Q: What does PET-OMat-S (machine-learned potential) give for ZrAuIn (space group P-62m)?
A: The wavenumber of the lowest-lying optical phonon at the Brillouin zone centre (negative if imaginary) is 20.49 cm-1.

Task: estimate the DFT (r2SCAN) result for chalcopyrite CuGaSe2 (under biaxial strain of +0.5% in the (100) plane).
Answer: wavenumber of the lowest-lying optical phonon at the Brillouin zone centre (negative if imaginary) 65.79 cm-1

Task: estimate the DFT-PBEsol result for HfS2 (space group C2/m).
Answer: wavenumber of the lowest-lying optical phonon at the Brillouin zone centre (negative if imaginary) 56.29 cm-1, average κL at room temperature 3.981 W/mK and orientation-averaged phonon thermal conductivity at room temperature for isotopically pure material 3.997 W/mK

Q: What does PET-OMAD-S (machine-learned potential) give for VHfMoC3 (space group P-3m1)?
A: The wavenumber of the lowest-lying optical phonon at the Brillouin zone centre (negative if imaginary) is 78.67 cm-1.

Q: What does DFT (r2SCAN) give for Mg2PAs3 (space group Cmc21)?
A: The wavenumber of the lowest-lying optical phonon at the Brillouin zone centre (negative if imaginary) is 49.25 cm-1.

Q: What does DFT (r2SCAN) give for 27R-SiC (space group R3m) (+0.8% biaxial strain in the (0001) plane)?
A: The wavenumber of the lowest-lying optical phonon at the Brillouin zone centre (negative if imaginary) is 103.3 cm-1, the one-third of the trace of the high-frequency dielectric tensor is 6.651, the polarization-averaged long-wavelength refractive index is 2.579 and the birefringence (ne − no) is 0.033.
Measurements on unstrained SiC (phase not stated) find an electronic permittivity of 6.7 (table mostly at 300 K) and a refractive index of 2.64 (at 632 nm). Measurements on unstrained SiC (α (4H or 6H)) find a size of the birefringence of 0.043 (single crystal, at 589 nm).

Task: estimate the DFT (r2SCAN) result for Li3H2F (space group P-3m1).
Answer: wavenumber of the lowest-lying optical phonon at the Brillouin zone centre (negative if imaginary) 204.9 cm-1, one-third of the trace of the high-frequency dielectric tensor 2.964, polarization-averaged long-wavelength refractive index 1.722 and birefringence (ne − no) -0.080

Task: estimate the PET-OMat-S (machine-learned potential) result for CrB-type MnB.
Answer: wavenumber of the lowest-lying optical phonon at the Brillouin zone centre (negative if imaginary) 247.3 cm-1

Q: What does DFT-PBEsol give for GaAl2N3 (space group I-4m2) (pressurized to 6 GPa)?
A: The wavenumber of the lowest-lying optical phonon at the Brillouin zone centre (negative if imaginary) is 211.2 cm-1, the average κL at room temperature is 138.6 W/mK, the in-plane (⊥ c) lattice thermal conductivity at room temperature is 165.8 W/mK and the orientation-averaged phonon thermal conductivity at room temperature for isotopically pure material is 145.9 W/mK.

Task: estimate the DFT-PBEsol result for InGa5Sb6 (space group P3m1).
Answer: wavenumber of the lowest-lying optical phonon at the Brillouin zone centre (negative if imaginary) 26.10 cm-1

Q: What does hybrid DFT (HSE06) give for BaCu2Se2 (space group P-3m1)?
A: The wavenumber of the lowest-lying optical phonon at the Brillouin zone centre (negative if imaginary) is 45.02 cm-1.

Q: What does MACE-MPA-0 (machine-learned potential) give for CrCl3 (space group R-3c) (same cell size and shape as MoCl3)?
A: The wavenumber of the lowest-lying optical phonon at the Brillouin zone centre (negative if imaginary) is 80.41 cm-1.

Task: estimate the DFT (r2SCAN) result for Be3ZnS2Se2 (space group R3m) (-1.5% biaxial strain in the (0001) plane).
Answer: wavenumber of the lowest-lying optical phonon at the Brillouin zone centre (negative if imaginary) 61.45 cm-1, one-third of the trace of the high-frequency dielectric tensor 5.490, polarization-averaged long-wavelength refractive index 2.343 and birefringence (ne − no) 0.034

Q: What does MACE-MPA-0 (machine-learned potential) give for AgFeI4 (space group I-4) (remark: not the ground state)?
A: The wavenumber of the lowest-lying optical phonon at the Brillouin zone centre (negative if imaginary) is 25.60 cm-1.

Q: What does DFT-PBEsol give for RaCd2Sb2 (space group P-3m1)?
A: The wavenumber of the lowest-lying optical phonon at the Brillouin zone centre (negative if imaginary) is 37.21 cm-1.

Q: What does rVV10 give for BaBi2O4 (space group R-3m)?
A: The wavenumber of the lowest-lying optical phonon at the Brillouin zone centre (negative if imaginary) is 39.70 cm-1.

Q: What does HISS give for Ti2NbNi (space group P4/mmm) (remark: doubtful: it relaxed to a cell whose proportions differ from the given one's by over 8%)?
A: The wavenumber of the lowest-lying optical phonon at the Brillouin zone centre (negative if imaginary) is 136.5 cm-1.

Task: estimate the PET-OMat-S (machine-learned potential) result for Hf2MgSi2 (space group Immm).
Answer: wavenumber of the lowest-lying optical phonon at the Brillouin zone centre (negative if imaginary) 70.93 cm-1

Q: What does DFT (r2SCAN) give for CaVNiAs2 (space group I-4m2)?
A: The wavenumber of the lowest-lying optical phonon at the Brillouin zone centre (negative if imaginary) is 110.8 cm-1.

Q: What does DFT-PBEsol give for RuSn2 (space group I4/mcm) (under biaxial strain of +1.6% in the (100) plane)?
A: The wavenumber of the lowest-lying optical phonon at the Brillouin zone centre (negative if imaginary) is 75.56 cm-1.

Q: What does DFT-PBEsol give for InGa2Al2P5 (space group I-4m2)?
A: The wavenumber of the lowest-lying optical phonon at the Brillouin zone centre (negative if imaginary) is 65.22 cm-1.

Task: estimate the PET-MAD-S 1.6 (machine-learned potential) result for IrPdCuGa (space group F-43m) (under biaxial strain of -1% in the (001) plane).
Answer: wavenumber of the lowest-lying optical phonon at the Brillouin zone centre (negative if imaginary) 142.3 cm-1

Q: What does DFT (r2SCAN) give for WSi2C3 (space group Imm2) (+0.75% axial strain in the [001] direction)?
A: The wavenumber of the lowest-lying optical phonon at the Brillouin zone centre (negative if imaginary) is 181.5 cm-1.

Q: What does SevenNet-l3i5 (machine-learned potential) give for Zn2ZrO4 (space group Pbam)?
A: The wavenumber of the lowest-lying optical phonon at the Brillouin zone centre (negative if imaginary) is 56.36 cm-1.